First-principles data

## I4/mmm La2BiO2(101)/R-3m RbLaO2(10-14) stack, coincidence cell 2
r²SCAN+rVV10 with HSE06 band edges results
remark: this method failed a lab check: a barrier's change between two metals on one substrate
electron barrier: 1.77 eV
hole barrier: 2.98 eV

## CePdAs in P6_3/mmc, hexagonal
DFT-PBEsol results
net moment: 0.33 μB per atom

## Li2(OH)At in Pnma, orthorhombic
r²SCAN shifted to the HSE06 gap results
refractive index at 589 nm (along a): 1.80
refractive index at 589 nm (along b): 1.79
refractive index at 589 nm (along c): 1.85

## La2Mn2O3S2 in I4/mmm, tetragonal
DFT-r2SCAN results
remark: not the ground state
volume: 17.1 Å³ per atom

## ferroelectric orthorhombic HfO2, Ta–Sc complex (TaHf–ScHf)
DFT-HSE06 results
remark: some electrons of Sc_Hf–Ta_Hf(-6) may be the host's own; Sc_Hf–Ta_Hf(-6) may not be converged; some electrons of Ta_Hf(-5) may be the host's own; Ta_Hf(-5) may not be converged
binding energy (positive if they attract) (Sc_Hf(-1) + Ta_Hf(-5) → Sc_Hf–Ta_Hf(-6)): -0.68 eV

## CeTaN2S in P4mm
DFT-HSE06 results
sizes of the largest moments within atomic spheres (Ce): 0.92 μB

## Ba3VO5 in I4/mcm
r²SCAN+U results
shear modulus: 35.2 GPa
Young's modulus: 91.7 GPa
Poisson ratio: 0.30
density: 5.74 g/cm³
hydrostatic bulk modulus: 76.3 GPa
universal anisotropy index: 0.61

## TeO2 in C2, at 4.5 GPa
DFT-r2SCAN results
lowest optical phonon at the zone centre (negative if imaginary): 122.5 cm⁻¹